compound	symmetry	functional	remark	result
Ni$_2$GeSi	Pmc2$_1$	SevenNet-l3i5 (machine-learned potential)	-	cell volume 102.5 Å³; number of formula units Z 2
BeSiN$_2$	R$\bar{3}$m	DFT (r2SCAN)	-	volume of the unit cell (hexagonal axes) 83.40 Å³; number of atoms in the cell 12; volume per atom 6.950 Å³
CuAg$_2$VTe$_4$	P$\bar{4}$2m	DFT (r2SCAN)	-	cell volume 241.5 Å³; number of formula units Z 1; volume per atom 30.19 Å³
GeSi$_3$O$_8$	C2/m	DFT-PBEsol	-	unit cell volume 197.7 Å³; number of formula units Z 2
Li$_2$MgGeS$_4$	Pmn2$_1$	DFT-PBE	-	conventional cell volume (16 atoms) 339.7 Å³
triclinic NbS$_3$	-	rev-vdW-DF2	-	cell volume V 304.4 Å³; number of atoms in the cell 16
HfZr$_3$Ti$_3$Tl	P3m1	PET-OMAD-S (machine-learned potential)	-	conventional cell volume (Z = 2) 319.4 Å³; volume per atom 19.97 Å³
GaAlAsSb	R3m	DFT (LDA)	-	cell volume V (hexagonal axes) 303.1 Å³; number of formula units Z 3
C$_{15}$H$_{13}$Cl$_3$N$_4$O$_3$S	P$\bar{1}$	r2SCAN+rVV10	-	unit cell volume (Z = 2) 888.4 Å³; volume per atom 11.39 Å³
Ga$_2$SiSe	Cm	vdW-DF-cx	-	volume of the conventional unit cell 190.9 Å³; number of atoms in the cell 8
Zn$_2$VAsO$_7$	C2/m	SevenNet-l3i5 (machine-learned potential)	-	volume of the unit cell (Z = 4) 552.3 Å³
antiperovskite Sc$_3$InN	-	MACE-MPA-0 (machine-learned potential)	-	cell volume V (5 atoms) 89.65 Å³
MgCd$_5$S$_6$	P3m1	DFT (r2SCAN)	-	volume of the unit cell 299.4 Å³; number of formula units Z 1
Pb2SnSTeSe	Cm	DFT-PBEsol	-	volume of the unit cell 682.2 Å³; number of formula units Z 4
LiMnBi2	P4/nmm	DFT-PBEsol	not the ground state	cell volume V (Z = 2) 182.9 Å³; volume per atom 22.86 Å³
Dy$_3$NiAlS$_7$	P6$_3$	DFT (r2SCAN)	-	unit cell volume 484.6 Å³; number of atoms in the cell 24